First-principles data

r²SCAN and HSE06 gives triclinic Li8NbO6 (No. 2) an electronic permittivity of 3.29, an ionic permittivity of 9.81, a refractive index of 1.81, a birefringence of 0.022, a reflectance below the gap of 0.084 and an electronic polarisability of 13.4 Å³ per formula unit. r²SCAN+rVV10 predicts that monoclinic KTlAgBr5 (No. 15) has a field gradient Vzz (Ag) of -11.2 ×10²¹ V/m² and a field gradient's asymmetry (Ag) of 0.05. PET-OMAD-S (machine-learned potential) gives monoclinic La2YFe3Si6 (No. 12) (+1.12% shear strain between [100] and [010]) a lowest optical phonon at the zone centre (negative if imaginary) of 21.24 cm⁻¹. r²SCAN+rVV10 shifted to the HSE06 gap gives monoclinic C14H8N2O2 (No. 14) a refractive index at 589 nm (at 15° from c) of 1.87, a refractive index at 589 nm (along b) of 2.04 and a refractive index at 589 nm (at 45° from a) of 2.34. MS-B86bl gives neutral Pd on the As site (Pd_As) in trigonal BaLaPd2As2 (No. 164) (24-atom cell, from the pure elements) (remark: doubtful: it includes the strain energy of another functional's geometry) a formation energy of 2.14 eV. HSE06 predicts that the Hf–B complex (Hf_Si–B_Si) in alpha-quartz SiO2 (remark: the host may rearrange around B_Si–Hf_Si(+1)) has a binding energy (positive if they attract) (B_Si(+1) + Hf_Si(0) → B_Si–Hf_Si(+1)) of 0.52 eV. r2SCAN gives tetragonal Sc2MgTiN (No. 123) a permittivity at 633 nm (ε1) of 5.1 and a permittivity at 633 nm (ε2) of 17. r2SCAN gives monoclinic Lu2Co3Si5 (No. 15) a largest spin moment within a sphere of 0.56 μB. r²SCAN+U predicts that rhombohedral Cs2MnW3O12 (No. 166) has a nearest neighbours (W–O) of 1.87 Å, a nearest neighbours (Mn–O) of 1.88 Å and a nearest neighbours (Cs–O) of 3.19 Å. r2SCAN gives monoclinic Na2NiRh2Se6 (No. 12) a mean Bader charge (Na) of 0.85 e, a mean Bader charge (Ni) of 0.57 e, a mean Bader charge (Rh) of 0.37 e and a mean Bader charge (Se) of -0.50 e. r2SCAN gives tetragonal CrFe4Co (No. 123) a mean interband ε2 from 800 to 2500 nm of 42. AM05 gives tetragonal Ru2NiAl3 (No. 123) (+1.6% uniaxial strain along [001]) a volume of 12.8 Å³ per atom. LDA predicts that Ag2PtF6 (R-3) (+0.75% shear strain between [1-100] and [0001]) (remark: doubtful: it relaxed to a cell whose proportions differ from the given one's by over 8%) has a calculated smallest direct gap of 1.938 eV. r²SCAN with spin–orbit coupling predicts that holes in trigonal CuInP2Se6 (No. 163) (remark: The undoped crystal's own electrons and holes change the coefficient by 10 μV/K or more up to 10¹⁹ per cm³ at 600 K and up to 10²⁰ at 900 K, and the second set's often at heavier doping and lower temperature too. Those values, of which some even have their sign reversed, hang on the gap, and on giving electrons and holes the same relaxation time. r2SCAN usually makes a gap too narrow) has a Seebeck coefficient at 300 K (doping 1e+18 per cm³) of 702 μV/K, a Seebeck coefficient at 300 K (doping 1e+19 per cm³) of 504 μV/K, a Seebeck coefficient at 300 K (doping 1e+20 per cm³) of 309 μV/K and a Seebeck coefficient at 300 K (doping 1e+21 per cm³) of 124 μV/K. r2SCAN predicts that tetragonal Y2Mo3O12 (No. 113) (remark: without LO-TO splitting) has a highest zone-center phonon of 997 cm⁻¹. r²SCAN with HSE06 band edges gives crystalline TaTi on amorphous ZrO2 with 7 O/nm² between them (remark: a learned potential made the glass; doubtful) a hole barrier of 4.007 eV. r2SCAN predicts that CrB-type NiB has a bulk modulus of 278 GPa. r2SCAN gives glassy Te-Se-Ge (34 at.% Se and 30 at.% Ge, balance Te) (remark: a learned potential made the glass) a static dielectric constant of 15.846. r2SCAN predicts that rhombohedral La2PtTe (No. 166) has a lowest optical phonon at the zone centre (negative if imaginary) of 68.56 cm⁻¹. r2SCAN gives tetragonal MoFe2Pt (No. 119) a field gradient's asymmetry (Mo) of 0.00. r2SCAN gives orthorhombic ScFe4B2 (No. 65) a width of hyperbolic range of 0.00 eV and a mean interband ε2 from 800 to 2500 nm of 47. r²SCAN+U predicts that orthorhombic BaV10O15 (No. 64) has a rms displacement at 298 K (O, a) of 0.068 Å, a rms displacement at 298 K (O, b) of 0.068 Å and a rms displacement at 298 K (O, c) of 0.069 Å. HSE06 predicts that triclinic Ca2Cr3O8 (No. 2) has a sizes of the largest moments within atomic spheres (Cr) of 1.72 μB. r²SCAN+rVV10 gives triclinic C15H16ClCuN3O2 (No. 2) a magnetic moment of 0.03 μB per atom.